Calculated properties

1. U<sub>2</sub>RhMg<sub>8</sub> (P4/mmm, tetragonal): PBEsol volume of the unit cell 251.4 Å³, number of formula units Z 1
2. Ti<sub>2</sub>ZrMoC<sub>4</sub> (C2/m, monoclinic): r²SCAN volume of the unit cell (16 atoms) 174.0 Å³
3. Hf<sub>2</sub>Zr<sub>2</sub>CN<sub>3</sub> (P4mm, tetragonal): BLYP volume of the unit cell 100.5 Å³, number of formula units Z 1
4. SrPd (Cmcm, orthorhombic): HSE06 volume of the unit cell (Z = 4) 221.1 Å³, volume per atom 27.64 Å³
5. La<sub>4</sub>PdPTe<sub>2</sub> (P2/m, monoclinic): r2SCAN+rVV10 volume of the unit cell (8 atoms) 245.7 Å³, volume per atom 30.71 Å³
6. InGa<sub>2</sub>BSb<sub>4</sub> (R3m, rhombohedral): r²SCAN volume of the unit cell (hexagonal axes) 663.7 Å³, number of formula units Z 3
7. La<sub>2</sub>CrCoO<sub>6</sub> (R-3, rhombohedral): r²SCAN volume of the unit cell (hexagonal axes) 353.6 Å³, number of atoms in the cell 30
8. Cu<sub>24</sub>RhTi<sub>3</sub>Mo<sub>4</sub>Se<sub>32</sub> (I-42m, tetragonal): r²SCAN volume of the unit cell (Z = 2) 2828 Å³
9. Rb<sub>2</sub>SeF<sub>4</sub>Br<sub>2</sub> (I4/mmm, tetragonal): LDA volume of the unit cell 430.1 Å³, number of formula units Z 2, volume per atom 23.89 Å³
10. ZrSHBr (R3m): HSE06+D3 volume of the unit cell (hexagonal axes) 216.9 Å³, number of atoms in the cell 12, volume per atom 18.08 Å³
11. NaNbMoO6 (P21): r²SCAN volume of the unit cell 227.5 Å³, number of atoms in the cell 18
12. FrPdF<sub>5</sub> (Imma, orthorhombic): r²SCAN volume of the unit cell (Z = 4) 556.1 Å³, volume per atom 19.86 Å³